[r2SCAN] Ni₂HfGa (Fm3̄m) (remark: without LO-TO splitting): highest zone-center phonon = 197 cm⁻¹
[r2SCAN] AgBi₂O₄ (P4/ncc), T = 600 K: lattice thermal conductivity = 2.0 W/(m K), isotopically pure lattice thermal conductivity = 2.0 W/(m K), lattice thermal conductivity in 100 nm grains = 1.7 W/(m K), lattice thermal diffusivity = 0.86 mm²/s, isochoric heat capacity = 2.35 MJ/(m³ K), heat capacity weighted anharmonic linewidth percent of frequency = 6.4
[r2SCAN] Y₆CoSe₅ (C2/m) (remark: metallic, and in good metals electrons carry most of the heat): bulk over shear modulus = 1.54, longitudinal sound speed = 4.71 km/s, transverse sound speed = 2.78 km/s, mean sound speed = 3.08 km/s, Debye temperature = 317 K, minimum lattice thermal conductivity = 0.68 W/(m K)
[r2SCAN] ZrMoSe (P4/nmm): volume = 20.1 Å³ per atom